Simulation summary

crystal	space group	theory	remark	result
Ta2Mo	P4/mmm	optB88-vdW	-	unit cell volume (Z = 2) 103.5 Å³
SnGe	Pmma	PET-OMat-S (machine-learned potential)	-	unit cell volume (4 atoms) 120.4 Å³
hcp barium	-	vdW-DF-cx	-	unit cell volume 99.95 Å³; number of atoms in the cell 2
In$_6$P$_5$As	P3m1	PBEsol+D3	-	unit cell volume (Z = 1) 303.1 Å³
B$_5$P$_2$As$_2$Sb	I$\bar{4}$m2	PET-OMAD-S+D3(BJ) (machine-learned potential)	-	unit cell volume 263.9 Å³; number of formula units Z 2
KGeCl$_3$ (potassium germanium chloride)	Pna2$_1$	r2SCAN+rVV10	-	unit cell volume 569.4 Å³; number of atoms in the cell 20
Rh2As	Fm-3m	PBEsol	-	unit cell volume (12 atoms) 182.1 Å³
Ga$_5$AlP$_2$As$_4$	R3	PBEsol	-	unit cell volume (hexagonal axes) 785.3 Å³; number of formula units Z 3
InGaS$_2$Se	Cm	HSE06	-	unit cell volume 256.0 Å³; number of atoms in the cell 10
antiperovskite Sr$_3$SnO	Pm$\bar{3}$m	r2SCAN	-	unit cell volume 136.3 Å³; number of formula units Z 1; volume per atom 27.26 Å³
C$_{18}$H$_{10}$I$_2$N$_2$O$_4$	P2$_1$/c	r2SCAN+D3(BJ)	doubtful: it relaxed to a cell whose proportions differ from the given one's by over 8%	unit cell volume 793.7 Å³; number of atoms in the cell 72
Sc$_4$Co$_2$Cu	R$\bar{3}$m	WC	-	unit cell volume (hexagonal axes, 21 atoms) 353.0 Å³
Pd$_2$AgCd	Fm$\bar{3}$m	r2SCAN	-	unit cell volume 263.5 Å³; number of formula units Z 4; volume per atom 16.47 Å³
HfAu$_2$Zn$_3$	P6/mmm	r2SCAN	-	unit cell volume (6 atoms) 99.84 Å³
LuWO$_4$Cl	C2/m	PBE	-	unit cell volume 487.5 Å³; number of formula units Z 4; volume per atom 17.41 Å³
K$_2$NaTlZn$_6$O$_8$	P1	r2SCAN	-	unit cell volume (36 atoms) 519.8 Å³
ScInF6	Fm-3m	PET-MAD-S 1.6 (machine-learned potential)	-	unit cell volume (32 atoms) 545.6 Å³
RuCo2NiSi8	Cmmm	CHGNet 0.3.0 (machine-learned potential)	doubtful: it relaxed to a cell whose proportions differ from the given one's by over 8%	unit cell volume (24 atoms) 327.3 Å³
WS$_3$ (tungsten trisulfide)	Pm$\bar{3}$m	SOGGA	-	unit cell volume 99.03 Å³; number of formula units Z 1
O3-NaVS$_2$	R$\bar{3}$m	PET-OMat-S (machine-learned potential)	not the ground state	unit cell volume (hexagonal axes) 219.3 Å³; number of formula units Z 3
Cs$_2$CuNi$_3$F$_{12}$	R$\bar{3}$m	r2SCAN+U	-	unit cell volume (hexagonal axes) 789.5 Å³; number of atoms in the cell 54
Ti$_2$CO$_2$	I$\bar{4}$m2	MACE-MPA-0 (machine-learned potential)	doubtful: it relaxed to a cell whose proportions differ from the given one's by over 8%	unit cell volume 121.5 Å³; number of atoms in the cell 10
Ta$_3$Cr	P4/mmm	MACE-MPA-0 (machine-learned potential)	-	unit cell volume (4 atoms) 66.16 Å³
LuAlNb$_2$O$_8$	Cm	MS0	-	unit cell volume (Z = 2) 320.2 Å³
Pb$_2$SeTe	P$\bar{6}$m2	r2SCAN+SOC	-	unit cell volume (12 atoms) 473.5 Å³
tetragonal barium peroxide	I4/mmm	r2SCAN	-	unit cell volume (6 atoms) 99.51 Å³
Lu2SSe2	C2	r2SCAN	-	unit cell volume (Z = 4) 526.0 Å³
CaSeO$_2$	P$\bar{1}$	optB86b-vdW	-	unit cell volume 191.3 Å³; number of atoms in the cell 12; volume per atom 15.94 Å³
NbTa$_3$	P4/mmm	vdW-DF2	-	unit cell volume (4 atoms) 76.59 Å³
rock-salt CaO	Fm-3m	PBE0	-	unit cell volume 110.4 Å³; number of formula units Z 4
LaVO$_4$ (lanthanum vanadate)	I4$_1$/a	HSE06	-	unit cell volume (Z = 4) 321.1 Å³
InPS$_2$	P$\bar{6}$m2	PBEsol	-	unit cell volume (4 atoms) 78.22 Å³